Within PET-MAD-S 1.6 (machine-learned potential), Pd₈Al₂Sb (space group C2/m) is found to have a unit cell volume (Z = 2) of 336.3 Å³.
Within WC, Ta₂WCN₂ (space group P-6m2) is found to have a cell volume of 64.04 Å³ and a number of formula units Z of 1.
BaMgGaSn2 (space group I-4m2) was studied in DFT (LDA), where its unit cell volume (Z = 2) equals 270.9 Å³.
CSi₄ (space group I-4m2) was studied in GFN1-xTB (tight binding), where its conventional cell volume equals 342.4 Å³ and its number of atoms in the cell equals 20.
Within DFT-PBEsol, Ag₂PdSn (space group Amm2) is found to have a volume of the conventional unit cell (Z = 2) of 142.2 Å³.
Sc₆Rh₂Pd (space group Fmmm) was studied in DFT-r2SCAN, where its volume of the conventional unit cell equals 704.5 Å³ and its number of atoms in the cell equals 36.
Within MACE-MPA-0 (machine-learned potential), IrPd5Ni6 (space group Pmm2) is found to have a unit cell volume of 158.8 Å³ and a number of atoms in the cell of 12.
Rb₃TaTeSePo₂ (space group Cm) was studied in DFT-r2SCAN, where its unit cell volume equals 697.0 Å³ and its number of formula units Z equals 2.
YRuPdGe₂ (space group I-4m2) was studied in DFT-r2SCAN, where its cell volume equals 176.8 Å³, its number of formula units Z equals 2 and its volume per atom equals 17.68 Å³.
Within DFT-PBEsol, MgGa₂ (space group Fd-3m) is found to have a unit cell volume of 443.0 Å³, a number of formula units Z of 8 and a volume per atom of 18.46 Å³.
Mg2LuSbO6 (space group R3) was studied in SevenNet-0 (machine-learned potential), where its volume of the conventional unit cell (hexagonal axes, 30 atoms) equals 354.4 Å³.
Within DFT-r2SCAN, V₅Ni₄Pd (space group P4/mmm) is found to have a unit-cell volume of 121.8 Å³, a number of atoms in the cell of 10 and a volume per atom of 12.18 Å³.